DFT results

Co$_{2}$NiSi [Fm$\bar{3}$m, no. 225] by r2SCAN => net moment 3.25 μB/formula unit
WMoB6 [R3m] by r2SCAN => total spin moment 0.00 μB per formula unit
C$_{2}$F$_{5}$N$_{2}$Sb [Cmcm, no. 63] by r2SCAN+rVV10 => total spin moment 0.00 μB/formula unit
ClF$_{3}$ [P1, no. 1] by r2SCAN+rVV10 => net moment 0.00 μB/formula unit
OTeU [P4/nmm, no. 129] by PBEsol+SOC => net magnetic moment per formula unit 1.57 μB
AsLi$_{6}$Pd$_{5}$ [P$\bar{6}$2m, no. 189] by r2SCAN => total spin moment per formula unit 0.00 μB
PtSbSr [P$\bar{6}$m2, no. 187] by r2SCAN => total spin moment per formula unit 0.00 μB
GeMg$_{2}$Se$_{4}$ [Pnma, no. 62] by r2SCAN+rVV10 => magnetic moment 0.00 μB per formula unit
LaNi$_{2}$Si$_{2}$ [I4/mmm, no. 139] by r2SCAN => magnetic moment 0.00 μB per formula unit
Br$_{2}$Cl$_{2}$Co [P$\bar{3}$m1, no. 164] by r2SCAN+rVV10 (remark: the magnetic order is undecided) => net magnetic moment 2.95 μB per formula unit
Au$_{2}$CuS$_{2}$Tl [Cmce, no. 64] by HSE06 => total magnetic moment 0.00 μB/formula unit
CdCrMn$_{6}$O$_{12}$ [R$\bar{3}$, no. 148] by r2SCAN (remark: another spin order may be lower) => magnetic moment 26.0 μB per formula unit